Crystal; Symmetry; Method; Calculated Eg [eV]
MgScAgNi; F-43m; HISS; 0.00
Nb2FeMn; Fm-3m; HSEsol; 0.00